Computed values

Q: What does r2SCAN+U give for CuMn₂(AsO₄)₂ (P-1)?
A: The ΔE_hull is 0.0 meV/atom and the density is 4.53 g/cm³.

Q: What does vdW-DF2 give for Ba₅Sr₄Ca₄ (P-1)?
A: The electronic density of states near the Fermi level (within about 0.4 eV) is 1.457 states/eV per atom.

Q: What does r2SCAN give for CaScZn₄ (Pmmm)?
A: The spectral position of the reflectivity minimum is 450 nm and the reflectance R(λ_dip) is 41 %.

Q: What does r2SCAN give for NiGaSn (F-43m)?
A: The Re(ε) at 633 nm is 8.7 and the absorptive part ε2 of the complex permittivity for 633 nm light is 14.